Simulation summary

[r²SCAN] RbSbBrF₃ (P-1): K_0 = 17 GPa
[r²SCAN] Rb₂CdSiO₄ (C222₁): calculated bandgap energy = 3.24 eV
[r2SCAN+U shifted to the HSE06 gap] SrCrAmO₄ (I4mm): refractive index n (λ → ∞) = 2.11, optical dielectric constant = 4.46, refractive index at 589 nm = 2.19, Δn (long-wavelength limit) = 0.084, birefringence (λ = 589 nm) = 0.108, direct absorption onset at α = 1 μm⁻¹ = 2.74 eV
[r2SCAN+rVV10] high-temperature BaGeO₃(001) with a tetragonal CuAl₂(110) overlayer: shortest nearest-neighbour distance across the interface = 1.86 angstrom, interface dipole potential = 2.69 eV
[r2SCAN+U] MgMnSnF₆ (P312): m(Mn) = 4.26 Bohr magnetons
[HSE] Bi₂MgCrO₆ (P-1): calculated smallest direct gap = 1.51 eV
[r²SCAN] Ir₁₆Si₁₅P (Cm), dilute solid solution of phosphorus: impurity solution enthalpy = -0.75 eV, enthalpy of solution of the dopant at saturation = 0.26 eV, volume change per dopant atom = -0.1 Å^3, vacancy–solute binding energy E_b = 0.23 eV
[HSE] BaHgO2 (P6322): calculated bandgap energy = 3.80 eV
[r2SCAN+U] Na2NpPuCl8 (P2/m): calculated smallest direct gap = 2.03 eV, calculated fundamental gap including spin–orbit effects = 1.44 eV
[PET-MAD-S 1.6 (machine-learned potential)] Pb₅SnS₆ (P2/m), P = 4.5 GPa: atomic volume = 24.7 Å3/atom
[r2SCAN+rVV10] Rb₂Mn₃S₄ (Ibam): rms displacement u_rms of S along [100] at T = 298 K = 0.112 angstrom, root-mean-square displacement of sulfur atoms along b at 298 K = 0.112 angstrom, u_rms of S along c at 298 K = 0.113 angstrom
[r2SCAN+rVV10] NaTlPbCl₆ (P-31c): V_zz(Pb) = 7.63 ×10²¹ V/m², η of the EFG at Pb = 0.00, V_zz(Cl) = 11.8 ×10²¹ V/m², η of the EFG at Cl = 0.83, size of the Cl NMR quadrupolar coupling C_Q = 23.3 MHz, frequency of the uppermost Cl NQR line = 12.9 MHz